Simulation summary

PBEsol+DMFT run on TaRu3 (P63/mmc) finished: electronic heat capacity coefficient γ = 14.720 mJ/(mol K²)
PBEsol+DMFT run on IrNiCuAl2 (P3m1), pressurized to 3 GPa finished: electronic heat capacity coefficient γ = 5.875 mJ/(mol K²)
PBEsol+DMFT run on TiHfSb (I4/mmm) finished: electronic heat capacity coefficient γ = 9.681 mJ/(mol K²)
PBEsol+DMFT run on NiPtTe10 (C2/m), (001) in-plane biaxial strain of -2% finished: electronic heat capacity coefficient γ = 13.62 mJ/(mol K²)
PBEsol+DMFT run on W2CoAl3 (R-3m), -1.5% biaxial strain in the (0001) plane finished: electronic heat capacity coefficient γ = 3.558 mJ/(mol K²)
PBEsol+DMFT run on WVS4 (Cmm2), in the WMoS4 lattice finished: electronic heat capacity coefficient γ = 8.256 mJ/(mol K²)
PBEsol+DMFT run on LaRu2SiAs (I4mm), (1 0 0) slab, 8.4 Å thick film finished: electronic heat capacity coefficient γ = 4.885 mJ/(mol K²)
PBEsol+DMFT run on La2Co2Pb (R-3m) finished: electronic heat capacity coefficient γ = 6.115 mJ/(mol K²)